Calculated properties

## Rb2NaIrCl6 (P-3m1)
HSE06 results
volume of the unit cell: 298.7 Å³
number of formula units Z: 1
volume per atom: 29.87 Å³

## SnZnSeTe (P3m1, trigonal)
PBEsol results
volume of the unit cell (Z = 1): 124.7 Å³
volume per atom: 31.17 Å³